SrCa₃Hg₂Ge₂ (space group P4̄m2)
functional: SCAN
energy relative to the composition-weighted average of Sr₂HgGe and Ca₂HgGe in their Fm3̄m forms: 7.269 meV per atom